Calculated properties

Compound	Symmetry	Case	Method	Remark	Result	expt.
GaZn$_3$Au$_4$Sr$_2$	P$\bar{4}$m2, no. 115	-	DFT (r2SCAN)	-	ω$_p$ 4.64 eV; RMS Fermi velocity 6.71 ×10⁵ m/s; ρ$_{0λ}$ product 16.3 ×10⁻¹⁶ Ω m²; smallest principal plasma frequency 3.47 eV; largest principal plasma frequency 5.12 eV; figure of merit ρλ along the optimal transport axis 13.1 ×10⁻¹⁶ Ω m²	-
HfCuNS	R$\bar{3}$m, no. 166	-	r²SCAN+SOC	-	energy separation of the spin-split valence bands 0.00 meV; valence-band linear Rashba/Dresselhaus spin-splitting coefficient 0.00 eV Å; SOC-induced conduction-band spin splitting 0.00 meV; spin-splitting coefficient α for conduction electrons 0.00 eV Å	-
RuAl2	Fddd	-	DFT (r2SCAN)	-	crystal density 6.24 g/cm³; E$_{hull}$ (compound itself excluded from the hull) -82 meV per atom; cohesive energy per atom 5.26 eV atom⁻¹	density = 6.206 g/cm³ (X-ray)
Bi$_4$In$_4$Sr$_3$	Immm, no. 71	-	r²SCAN+rVV10	-	mean imaginary dielectric constant ε₂ due to interband transitions at wavelengths of 800 to 2500 nm 29	-
defect spinel Ti$_3$Zn$_2$O$_8$	-	Zn$_\text{Ti}$ center, in the growth limit that most favours this defect	r²SCAN with HSE06 band edges	-	energy of defect formation with the Fermi level at the gap centre 1.85 eV	-
TiHf$_2$Te$_6$	C2/m, no. 12	-	r²SCAN+D3(BJ)	-	near-Fermi-level density of states (DOS, window half-width ≈ 0.2 eV) 0.286 states/eV per atom	-
ZnHfN2	I-42d	-	DFT (r2SCAN)	-	m* of holes parallel to the (001) plane 1.6 m0; m$_h$* (∥ c) 1.6 m0	-
CrBi$_2$Tl$_3$S$_6$	C2/m, no. 12	-	r²SCAN+rVV10	-	splitting between the top valence band and the next same-spin band 0.09 eV	-
Rh$_3$CoHf$_4$	I4/mmm, no. 139	-	DFT (r2SCAN)	-	Co-projected spin moment magnitude from a calculation with spin-orbit coupling 1.62 Bohr magnetons	-
Tl2CuMnS4	Fddd	-	hybrid DFT (HSE06)	-	calculated bandgap 1.0 eV	-
PtFe$_8$	I4/mmm, no. 139	(100)-oriented surface, 17.1-Å-thick slab	vdW-DF2	doubtful: it includes the strain energy of another functional's geometry	E$_{surf}$ 1.8 J m-2	-
AuPt$_2$Sc$_4$	R$\bar{3}$m, no. 166	-	DFT (r2SCAN)	-	ω$_p$ 3.16 eV; RMS Fermi velocity 3.33 ×10⁵ m/s; ρ$_{0λ}$ product 17.6 ×10⁻¹⁶ Ω m²; smallest principal plasma frequency 3.09 eV; largest principal plasma frequency 3.29 eV; figure of merit ρλ along the optimal transport axis 15.2 ×10⁻¹⁶ Ω m²	-